First-principles data

Task: estimate the PBEsol result for In2CH2 [I-4m2, tetragonal].
Answer: unit cell volume 182.0 Å³ and number of atoms in the cell 10

Task: estimate the PBEsol result for InScN2 [P3m1, trigonal].
Answer: unit cell volume (4 atoms) 59.13 Å³

Task: estimate the PBE result for spinel Co2MnS4.
Answer: unit cell volume (Z = 8) 881.4 Å³

Q: What does PBEsol give for HfTiN2 [Pmmn, orthorhombic]?
A: The unit cell volume is 83.28 Å³ and the number of atoms in the cell is 8.

Task: estimate the EAM (force field) result for TiCo2Al2 [I4/mmm, tetragonal].
Answer: unit cell volume 144.4 Å³ and number of atoms in the cell 10

Task: estimate the r2SCAN+D3(BJ) result for ZrHfS3Se [Cm, monoclinic].
Answer: unit cell volume 557.3 Å³ and number of atoms in the cell 24

Q: What does r2SCAN give for Ca3GeSi2O9 [P-1, triclinic]?
A: The unit cell volume (30 atoms) is 408.9 Å³.

Q: What does PET-OMAD-S (machine-learned potential) give for BaSrPt2Sn6 [Amm2, orthorhombic]?
A: The unit cell volume is 521.0 Å³, the number of atoms in the cell is 20 and the volume per atom is 26.05 Å³.

Task: estimate the r2SCAN result for La2Pd3PtSi4 [P-4m2, tetragonal].
Answer: unit cell volume 183.2 Å³ and number of formula units Z 1

Q: What does r2SCAN give for Ca2InSn5 [Pbam]?
A: The unit cell volume is 423.7 Å³ and the number of formula units Z is 2.

Q: What does PBEsol give for AgSbTe [C2/m]?
A: The unit cell volume is 320.4 Å³, the number of atoms in the cell is 12 and the volume per atom is 26.70 Å³.

Q: What does r2SCAN give for NbMo2 [I4/mmm]?
A: The unit cell volume is 98.22 Å³ and the number of atoms in the cell is 6.